Calculated properties

formula & symmetry & case & functional & volume per atom of the crystalline phase at the predicted melting temperature (DFT-MD) [A^3/atom] \\
\hline
AgSc$_3$ & No. 74 & temperature: melting, phases: both & ab initio molecular dynamics (r2SCAN, at a learned potential's melting point) & 23.03 \\